r2SCAN+rVV10 gives TlHoTe2 (space group R-3m) a 1D u_rms(Tl) at 298 K of 0.150 Å, a 1D u_rms(Ho) at 298 K of 0.100 Å and a 1D u_rms(Te) at 298 K of 0.101 Å. r2SCAN+rVV10 predicts that CuAu-ordered InGaSb2 (space group P-4m2, #115) has a 1D u_rms(In) at 298 K of 0.119 Å, a 1D u_rms(Ga) at 298 K of 0.115 Å and a 1D u_rms(Sb) at 298 K of 0.108 Å. r2SCAN+rVV10 gives orthorhombic silicon diselenide a 1D u_rms(Si) at 298 K of 0.145 Å and a 1D u_rms(Se) at 298 K of 0.163 Å. r2SCAN gives chalcopyrite zinc germanium phosphide a 1D u_rms(Zn) at 298 K of 0.093 Å, a 1D u_rms(Ge) at 298 K of 0.078 Å and a 1D u_rms(P) at 298 K of 0.080 Å. r2SCAN gives cubic La3Sb5O12 (space group I-43m, #217) a 1D u_rms(La) at 298 K of 0.084 Å, a 1D u_rms(Sb) at 298 K of 0.085 Å and a 1D u_rms(O) at 298 K of 0.101 Å. r2SCAN+rVV10 gives Rb2PtS2 (space group Immm) a 1D u_rms(Rb) at 298 K of 0.129 Å, a 1D u_rms(Pt) at 298 K of 0.090 Å and a 1D u_rms(S) at 298 K of 0.106 Å. r2SCAN predicts that güggenite (Cu2MgO3) has a 1D u_rms(Cu) at 298 K of 0.076 Å, a 1D u_rms(Mg) at 298 K of 0.075 Å and a 1D u_rms(O) at 298 K of 0.077 Å. r2SCAN+rVV10 gives Na2HfCl6 (space group R-3) a 1D u_rms(Na) at 298 K of 0.196 Å, a 1D u_rms(Hf) at 298 K of 0.132 Å and a 1D u_rms(Cl) at 298 K of 0.162 Å. r2SCAN predicts that Y2CS (space group R-3m) has a 1D u_rms(Y) at 298 K of 0.066 Å, a 1D u_rms(C) at 298 K of 0.078 Å and a 1D u_rms(S) at 298 K of 0.071 Å. r2SCAN gives trigonal Ba3Mg2Cu2P4 (space group P-3m1, #164) a 1D u_rms(Ba) at 298 K of 0.095 Å, a 1D u_rms(Mg) at 298 K of 0.093 Å, a 1D u_rms(Cu) at 298 K of 0.106 Å and a 1D u_rms(P) at 298 K of 0.088 Å. r2SCAN predicts that InGeIrO6 (space group P-31c) has a 1D u_rms(In) at 298 K of 0.062 Å, a 1D u_rms(Ge) at 298 K of 0.061 Å, a 1D u_rms(Ir) at 298 K of 0.052 Å and a 1D u_rms(O) at 298 K of 0.072 Å. r2SCAN predicts that monoclinic Ge(SeO3)2 (space group P2_1/c, #14) has a 1D u_rms(Ge) at 298 K of 0.076 Å, a 1D u_rms(Se) at 298 K of 0.083 Å and a 1D u_rms(O) at 298 K of 0.098 Å. r2SCAN gives orthorhombic CuCo3Sn2S8 (space group Imm2, #44) a 1D u_rms(Cu) at 298 K of 0.104 Å, a 1D u_rms(Co) at 298 K of 0.075 Å, a 1D u_rms(Sn) at 298 K of 0.079 Å and a 1D u_rms(S) at 298 K of 0.077 Å. r2SCAN predicts that tetragonal Sr2ZnGe2OS6 (space group P-42_1m, #113) has a 1D u_rms(Sr) at 298 K of 0.109 Å, a 1D u_rms(Zn) at 298 K of 0.104 Å, a 1D u_rms(Ge) at 298 K of 0.089 Å, a 1D u_rms(O) at 298 K of 0.112 Å and a 1D u_rms(S) at 298 K of 0.105 Å. r2SCAN gives O3-type NaCrS2 (space group R-3m) a 1D u_rms(Na) at 298 K of 0.117 Å, a 1D u_rms(Cr) at 298 K of 0.074 Å and a 1D u_rms(S) at 298 K of 0.081 Å. r2SCAN gives monoclinic Ca2BiGaO6 (space group P2_1/c, #14) a 1D u_rms(Ca) at 298 K of 0.083 Å, a 1D u_rms(Bi) at 298 K of 0.056 Å, a 1D u_rms(Ga) at 298 K of 0.064 Å and a 1D u_rms(O) at 298 K of 0.084 Å. r2SCAN gives SrSnIrO6 (space group P-31c) a 1D u_rms(Sr) at 298 K of 0.091 Å, a 1D u_rms(Sn) at 298 K of 0.076 Å, a 1D u_rms(Ir) at 298 K of 0.070 Å and a 1D u_rms(O) at 298 K of 0.094 Å. r2SCAN predicts that triclinic InAsO4·H2O (space group P-1, #2) has a 1D u_rms(In) at 298 K of 0.080 Å, a 1D u_rms(H) at 298 K of 0.176 Å, a 1D u_rms(As) at 298 K of 0.074 Å and a 1D u_rms(O) at 298 K of 0.105 Å. r2SCAN predicts that CrSbSe (space group P213) has a 1D u_rms(Cr) at 298 K of 0.077 Å, a 1D u_rms(Sb) at 298 K of 0.079 Å and a 1D u_rms(Se) at 298 K of 0.079 Å. r2SCAN gives tetragonal Ba3Cu2O4F2 (space group I4/mmm, #139) a 1D u_rms(Ba) at 298 K of 0.082 Å, a 1D u_rms(Cu) at 298 K of 0.074 Å, a 1D u_rms(O) at 298 K of 0.092 Å and a 1D u_rms(F) at 298 K of 0.132 Å. r2SCAN+U gives quadruple perovskite YCu3Co4O12 a 1D u_rms(Y) at 298 K of 0.060 Å, a 1D u_rms(Cu) at 298 K of 0.053 Å, a 1D u_rms(Co) at 298 K of 0.047 Å and a 1D u_rms(O) at 298 K of 0.066 Å. r2SCAN predicts that orthorhombic yttrium molybdate (Y2Mo3O12) (space group Pba2, #32) has a 1D u_rms(Y) at 298 K of 0.082 Å, a 1D u_rms(Mo) at 298 K of 0.083 Å and a 1D u_rms(O) at 298 K of 0.128 Å. r2SCAN predicts that orthorhombic nickel monophosphide (NiP) (space group Pbca, #61) has a 1D u_rms(Ni) at 298 K of 0.071 Å and a 1D u_rms(P) at 298 K of 0.070 Å. r2SCAN predicts that rhombohedral LiYS2 (space group R-3m, #166) has a 1D u_rms(Li) at 298 K of 0.196 Å, a 1D u_rms(Y) at 298 K of 0.088 Å and a 1D u_rms(S) at 298 K of 0.091 Å. r2SCAN predicts that orthorhombic Ba4AlSbO8 (space group Cmmm, #65) has a 1D u_rms(Ba) at 298 K of 0.078 Å, a 1D u_rms(Al) at 298 K of 0.078 Å, a 1D u_rms(Sb) at 298 K of 0.058 Å and a 1D u_rms(O) at 298 K of 0.085 Å. r2SCAN predicts that La2AlN3 (space group C2/c) has a 1D u_rms(La) at 298 K of 0.073 Å, a 1D u_rms(Al) at 298 K of 0.063 Å and a 1D u_rms(N) at 298 K of 0.085 Å. r2SCAN+rVV10 gives defect chalcopyrite cadmium indium telluride a 1D u_rms(Cd) at 298 K of 0.144 Å, a 1D u_rms(In) at 298 K of 0.132 Å and a 1D u_rms(Te) at 298 K of 0.128 Å. r2SCAN gives rhombohedral copper scandium oxide a 1D u_rms(Cu) at 298 K of 0.120 Å, a 1D u_rms(Sc) at 298 K of 0.075 Å and a 1D u_rms(O) at 298 K of 0.077 Å. r2SCAN+rVV10 predicts that LiGaI3 (space group P21/m) has a 1D u_rms(Li) at 298 K of 0.241 Å, a 1D u_rms(Ga) at 298 K of 0.141 Å and a 1D u_rms(I) at 298 K of 0.158 Å. r2SCAN predicts that orthorhombic CuAl (space group Pmma, #51) has a 1D u_rms(Cu) at 298 K of 0.086 Å and a 1D u_rms(Al) at 298 K of 0.080 Å. r2SCAN gives orthorhombic CsPuTeO6 (space group Imma, #74) a 1D u_rms(Cs) at 298 K of 0.185 Å, a 1D u_rms(Pu) at 298 K of 0.063 Å, a 1D u_rms(Te) at 298 K of 0.064 Å and a 1D u_rms(O) at 298 K of 0.105 Å. r2SCAN gives rhombohedral Ca2Pt3O8 (space group R-3m, #166) a 1D u_rms(Ca) at 298 K of 0.080 Å, a 1D u_rms(Pt) at 298 K of 0.063 Å and a 1D u_rms(O) at 298 K of 0.080 Å.